Computed values

When 4H-SiC, doped with 10^20.4 cm⁻³ Al, grown at 2200 °C with anion share 1 and 10^−1 bar of hydrogen, annealed at 1200 °C is calculated with VASP (PBEsol with hybrid band edges) (remark: hydrogen from H2 or its compound with the anion, whichever gives it the lower chemical potential), the log10 of the free hole concentration p in cm⁻³ is 18.08, the acceptor level above the valence band maximum is 0.354 eV and the supersaturation Δμ is 0.0354 eV. We ran our DFT code (r²SCAN) on 4H-SiC, doped with 10^19.1 cm⁻³ B, grown at 2200 °C with anion share 0.9 and 10^−1 bar of hydrogen (remark: hydrogen from H2 or its compound with the anion, whichever gives it the lower chemical potential) and found that its log10 of the free hole concentration p in cm⁻³ is 18.28, its acceptor level above the valence band maximum is 0.165 eV and its supersaturation Δμ is -0.587 eV. We ran our DFT code (r²SCAN) on SnS doped to 10^18.75 cm⁻³ with lithium and grown at 400 °C with the anion chemical potential a fraction 0.8 of the way from the anion-poor to the anion-rich limit and found that its log10 of the free hole concentration p in cm⁻³ is 19.65, its acceptor level above the valence band maximum is 0.00141 eV and its supersaturation Δμ is -0.342 eV.